Simulation summary

crystal	space group	system	theory	remark	result	lab value
Ni2AuSn	Fm-3m	-	DFT-r2SCAN	metallic, and in good metals electrons carry most of the heat	bulk/shear modulus ratio 5.81; longitudinal sound velocity 4.06 km/s; transverse acoustic velocity 1.52 km/s; Debye-averaged speed of sound 1.73 km/s; T$_D$ 211 K; κ$_{ph}$,min 0.67 W m-1 K-1	-
Th$_2$O(PO$_4$)$_2$	Cmce, orthorhombic	V$_\text{O}$ defect, 4a site at (0, 0, 0)	r2SCAN with HSE06 band edges	-	zero-phonon transition energy for hole capture by the q = +1 defect 3.54 eV; lattice reorganization energy λ (h⁺ capture, initial q = +1) 0.99 eV; avg. phonon energy (h⁺ capture at q = +1) 68 meV; crossing-point barrier for nonradiative multiphonon hole capture by the center in charge state +1 1.65 eV; vertical emission energy for radiative hole capture by the +1 state 2.55 eV; PL band width W(300 K) for hole capture by the +1 state 0.66 eV	-
Rb$_4$CaCl$_6$	R$\bar{3}$c, rhombohedral	-	r2SCAN+rVV10	-	volume 31.8 Å³/atom	-
Mg4PdPt2	R-3m	-	DFT-r2SCAN	-	D(E$_F$) 0.30 per eV per atom	-
ordered Mg$_{0.5}$Hg$_{0.25}$Zn$_{0.25}$Se	I$\bar{4}$2m, tetragonal	-	r2SCAN+rVV10	-	ω$_{max}$ 330 cm⁻¹; highest longitudinal-optic mode frequency at the Brillouin zone centre 330 cm⁻¹; average phonon wavenumber 161 cm⁻¹; Debye temperature θ$_D$ from the average phonon frequency 309 K; largest phonon band gap 51 cm⁻¹; zero-point energy 29.9 meV atom⁻¹	-
L12 Mn3Ge	Pm-3m	double counting: fixed, bands: r2scan, kelvin: 600, wavelength: 5000	r2SCAN+DMFT at 600 K with a fixed double counting	-	energy gap of the paramagnetic phase in the DMFT optical-response calculation 0.0 eV; DMFT reflectance at 5000 nm 80 %; α(5000 nm) from DMFT 22.9 per μm; ratio of DMFT to DFT optical spectral weight up to 0.5 eV 40 %; solar-weighted absorptance of a smooth, flat surface from dynamical mean-field theory 40.5 %; DMFT luminous transmittance of a 10 nm thick metallic film 21 %	Mn3Ge (phase not stated): band gap = 0 eV (a metal, no gap)
Ca$_4$Au$_3$Ge	Pmm2, orthorhombic	-	DFT-r2SCAN	-	interband part of Im ε(ω) at a photon energy of 3 eV 7.9; interband part of Im ε(ω) at a photon energy of 5 eV 5.5	-
WPdNi6	P4/mmm	-	EAM (force field)	-	lowest q = 0 optical phonon frequency ν$_{opt}$ (minus sign if imaginary) 115.0 cm⁻¹	-